r²SCAN with HSE06 band edges predicts that Sn_Sb in MgTa2Ir3Sb3 (Cc, no. 9) (4a position with (x, y, z) = (0.25, 0.25, 0.26)) has a (0/−1) charge transition level above the VBM of 0.04 eV and a (0/−1) charge transition level below the CBM of 1.48 eV.

TM gives CuCo (Pmma, no. 51) a heat of formation of 0.1 eV/atom.